Calculated properties

amorphous Ta51Ga49 oxide; r2SCAN+rVV10 (remark: a learned potential made the glass); density: 6.560 g/cm^3; Young's modulus (Y): 92.422 GPa; average number of nearest neighbors per cation: 5.049; avg. bond length: 1.930 Å; ΔEf: -2.586 eV atom⁻¹
hexagonal strontium manganite [#194]; r2SCAN+U; density: 5.42 g/cm^3; signed distance to the hull of all other phases (positive above): -30 meV/atom